Calculated properties

Q: What does LDA give for Cd3Zn2Te5 in I-4m2?
A: The elastic constant C33 is 70.41 GPa, the elastic constant C44 is 20.84 GPa, the Poisson's ratio (Hill average) is 0.362, the longitudinal speed of sound in a polycrystal is 3.551 km/s, the transverse speed of sound in a polycrystal is 1.650 km/s and the elastic Debye temperature is 177.6 K.

Task: estimate the B3LYP result for wolframite indium tantalate.
Answer: elastic constant C33 309 GPa, elastic constant C44 81.2 GPa and elastic constant C66 66.5 GPa

Task: estimate the PBEsol result for Cu3Ru5 in P-6m2, #187.
Answer: elastic constant C33 419.1 GPa, elastic constant C44 91.78 GPa, Poisson's ratio (Hill average) 0.293, longitudinal speed of sound in a polycrystal 6.085 km/s, transverse speed of sound in a polycrystal 3.295 km/s and elastic Debye temperature 467.9 K

Q: What does MS2 give for ceria (CeO2) in Fm-3m, #225?
A: The elastic constant C33 is 363 GPa, the elastic constant C44 is 56.7 GPa and the elastic constant C66 is 56.7 GPa.
In the lab, it shows a C44 of 60 GPa (fluorite, single crystal, 298 K).

Q: What does PBEsol give for P4Te3 in R-3m, #166 (remark: doubtful: it relaxed to a cell whose proportions differ from the given one's by over 8%)?
A: The elastic constant C33 is 86.26 GPa, the elastic constant C44 is 76.02 GPa, the Poisson's ratio (Hill average) is 0.241, the longitudinal speed of sound in a polycrystal is 4.652 km/s, the transverse speed of sound in a polycrystal is 2.716 km/s and the elastic Debye temperature is 322.4 K.

Q: What does PBEsol give for Co4Fe2CGe2 in I4/mmm, #139?
A: The elastic constant C33 is 434.7 GPa, the elastic constant C44 is 144.7 GPa, the Poisson's ratio (Hill average) is 0.280, the longitudinal speed of sound in a polycrystal is 6.938 km/s, the transverse speed of sound in a polycrystal is 3.837 km/s and the elastic Debye temperature is 586.5 K.

Task: estimate the PBEsol result for ScRh2Ga4 in R-3m.
Answer: elastic constant C33 224.3 GPa, elastic constant C44 27.54 GPa, Poisson's ratio (Hill average) 0.371, longitudinal speed of sound in a polycrystal 4.811 km/s, transverse speed of sound in a polycrystal 2.177 km/s and elastic Debye temperature 291.9 K

Task: estimate the HSE06 result for InB2NSb2 in P3m1, #156 (lattice fixed to that of GaB2NSb2).
Answer: elastic constant C33 321.4 GPa, elastic constant C44 47.98 GPa, Poisson's ratio (Hill average) 0.296, longitudinal speed of sound in a polycrystal 6.011 km/s, transverse speed of sound in a polycrystal 3.234 km/s and elastic Debye temperature 426.4 K

Task: estimate the PBEsol result for In4ZnMgO8 in R3m, #160.
Answer: elastic constant C33 219.5 GPa, elastic constant C44 49.64 GPa, Poisson's ratio (Hill average) 0.332, longitudinal speed of sound in a polycrystal 5.934 km/s, transverse speed of sound in a polycrystal 2.978 km/s and elastic Debye temperature 427.2 K

Task: estimate the HSE06 result for NbIr3Si4 in R3.
Answer: elastic constant C33 252.8 GPa, elastic constant C44 79.64 GPa, Poisson's ratio (Hill average) 0.296, longitudinal speed of sound in a polycrystal 4.915 km/s, transverse speed of sound in a polycrystal 2.646 km/s and elastic Debye temperature 363.0 K

Task: estimate the PBEsol result for Zr4CN3 in P-3m1, #164.
Answer: elastic constant C33 542.2 GPa, elastic constant C44 126.2 GPa, Poisson's ratio (Hill average) 0.245, longitudinal speed of sound in a polycrystal 7.975 km/s, transverse speed of sound in a polycrystal 4.634 km/s and elastic Debye temperature 668.1 K

Task: estimate the revPBE+D3 result for D024 Ni3Ti.
Answer: elastic constant C33 424 GPa, elastic constant C44 101 GPa and elastic constant C66 122 GPa

Q: What does PBEsol give for Nb3Ta2 in I4/mmm, #139?
A: The elastic constant C33 is 277.8 GPa, the elastic constant C44 is 40.17 GPa, the Poisson's ratio (Hill average) is 0.382, the longitudinal speed of sound in a polycrystal is 4.619 km/s, the transverse speed of sound in a polycrystal is 2.018 km/s and the elastic Debye temperature is 260.9 K.
Measurements on Nb0.6Ta0.4 (alloy, Im-3m) find a Debye temperature of 260 K.

Task: estimate the r²SCAN result for CuRh8 in I4/mmm, #139.
Answer: elastic constant C33 392.9 GPa, elastic constant C44 154.7 GPa, Poisson's ratio (Hill average) 0.292, longitudinal speed of sound in a polycrystal 5.981 km/s, transverse speed of sound in a polycrystal 3.241 km/s and elastic Debye temperature 451.5 K

Task: estimate the PBEsol result for AlZnHf4C2 in P-6m2, #187.
Answer: elastic constant C33 240.8 GPa, elastic constant C44 60.09 GPa, Poisson's ratio (Hill average) 0.253, longitudinal speed of sound in a polycrystal 4.799 km/s, transverse speed of sound in a polycrystal 2.761 km/s and elastic Debye temperature 361.4 K

Task: estimate the PBEsol result for HfTa2SiC4 in P3m1, #156 (lattice fixed to that of Ta2TiSiC4).
Answer: elastic constant C33 221.8 GPa, elastic constant C44 47.18 GPa, Poisson's ratio (Hill average) 0.410, longitudinal speed of sound in a polycrystal 5.336 km/s, transverse speed of sound in a polycrystal 2.082 km/s and elastic Debye temperature 301.2 K